Computed values

At the r²SCAN level, orthorhombic F7Pu2Rb2 [Cmmm, no. 65] shows a ΔE_hull of 50 meV per atom, an atomization energy per atom of 4.85 eV per atom, a total DOS at the Fermi energy of 0.59 per eV per atom, a band value of the electronic specific heat coefficient of 15.3 mJ/(mol K²), a D_calc of 6.02 g cm⁻³ and a formation energy E_f calculated with spin–orbit coupling (SOC) of -3.524 eV per atom.